Simulation summary

crystal, space group, theory, remark, result
Pd1 Rh1 Si1, F-43m, r2SCAN, -, volume of the conventional unit cell (12 atoms) 176.8 Å³
Zr2Co2Zn, C2/m, SOGGA, -, volume of the unit cell (Z = 2) 151.4 Å³
Hf2 Mg1 N1, Cmcm, r2SCAN, -, cell volume (16 atoms) 268.2 Å³
Sc1 Se2 Y1, R-3m, r2SCAN, -, unit cell volume (hexagonal axes) 265.3 Å³; number of atoms in the cell 12
Fe2P2O7, C2/m, PET-OMat-S (machine-learned potential), doubtful: it relaxed to a cell whose proportions differ from the given one's by over 8%, volume of the unit cell (Z = 2) 252.8 Å³
Ga2 In2 S1 Te5, Cm, r²SCAN+rVV10, -, cell volume 612.4 Å³; number of formula units Z 2
Al4 As6 B3 Sb1, Imm2, PET-OMAD-S (machine-learned potential), -, volume of the conventional unit cell (28 atoms) 540.5 Å³
Be1 Ge1 Sr1, P6_3/mmc, r2SCAN, -, volume of the unit cell (6 atoms) 132.1 Å³
Al2 As3 P1 Sb2, R3m, SevenNet-0 (machine-learned potential), -, unit cell volume (hexagonal axes) 668.1 Å³; number of formula units Z 3
LaPd5Ga7, Imm2, r2SCAN, -, unit cell volume (Z = 2) 435.8 Å³
Ru1 Si1 Zr1, Pnma, PET-OMat-S (machine-learned potential), -, volume of the conventional unit cell (Z = 4) 195.1 Å³
Bi5 Dy3 Ti1, Pnma, r²SCAN+rVV10, -, volume of the unit cell 1076 Å³; number of formula units Z 4